crystal; space group; case; theory; remark; result
rhombohedral Rb3Tb3TeS8; #166; -; r2SCAN+rVV10; 4f levels left out; "convex hull distance ΔE_hull 18 meV per atom; ρ 4.33 g/cm³; formation energy with SOC -1.729 eV atom⁻¹"
monoclinic N2S3O; #9; -; G0W0@r2SCAN, before the exciton; -; calculated G0W0 band gap without excitonic effects 4.25 eV
trigonal Cu2HfP2; #164; pressure: 4 GPa; GGA-PBEsol; -; lowest q = 0 optical phonon frequency ν_opt (minus sign if imaginary) 120.2 cm⁻¹
CdMnSSe; Pmm2; spins ferromagnetic; GGA-PBEsol; -; maximum local spin moment 4.301 μB